Simulation summary

formula & symmetry & functional & result \\
\hline
YbPt2Si & Pnma & DFT (r2SCAN) & E$_{hull}$ 22 meV/atom; atomization energy per atom 5.65 eV atom⁻¹; density of states at the Fermi level 1.33 per eV per atom; unrenormalised electronic heat capacity coefficient 12.60 mJ/(mol K²); density 14.24 g/cm^3; ΔH$_f$ (incl. SOC) -1.135 eV atom⁻¹ \\
TiV$_2$Sb & #40 & DFT (r2SCAN) & E$_{hull}$ 43 meV/atom; atomization energy per atom 4.45 eV atom⁻¹; density of states at the Fermi level 1.06 per eV per atom; unrenormalised electronic heat capacity coefficient 10.04 mJ/(mol K²); density 7.11 g/cm^3 \\